Simulation summary

According to HSEsol, Be3V2O8 (C2, no. 5) has a unit cell volume of 247.3 Å³, a number of atoms in the cell of 26 and a volume per atom of 9.510 Å³.

According to PBEsol, K5NaSe3 (P-62m, no. 189) has a unit cell volume (Z = 1) of 320.0 Å³.

At the r2SCAN level, BiMg2GaN4 (Pmn21, no. 31) shows a unit cell volume (16 atoms) of 215.8 Å³.

According to r2SCAN+U, Yb2VO4 (Pbca, no. 61) has a unit cell volume of 347.2 Å³ and a number of formula units Z of 4.

At the SevenNet-0 (machine-learned potential) level, Hf2SiNb2N5 (Immm, no. 71) shows a conventional cell volume (Z = 2) of 213.1 Å³.

At the r2SCAN level, BaPd3 (R-3m, no. 166) shows a unit cell volume (hexagonal axes) of 733.7 Å³ and a number of atoms in the cell of 36.

According to r2SCAN, Ni6PtSb (Fm-3m, no. 225) has a unit-cell volume (Z = 4) of 392.6 Å³ and a volume per atom of 12.27 Å³.

At the PET-OMat-S (machine-learned potential) level, Zr2AuCu (I4/mmm, no. 139) (remark: doubtful: it relaxed to a cell whose proportions differ from the given one's by over 8%) shows a volume of the unit cell of 149.4 Å³ and a number of formula units Z of 2.

According to PBEsol, Ir3Fe (Cmcm) has a conventional cell volume (Z = 4) of 213.7 Å³ and a volume per atom of 13.36 Å³.

At the PBE+D3(BJ) level, NbH5 (I4/m, no. 87) shows a volume of the unit cell (Z = 2) of 68.94 Å³.

At the BEEF-vdW level, NaCl-type LaP shows a cell volume of 223.2 Å³ and a number of atoms in the cell of 8.

At the r2SCAN+rVV10 level, Bi2SbSe4 (C2/m, no. 12) shows a unit cell volume (14 atoms) of 420.7 Å³.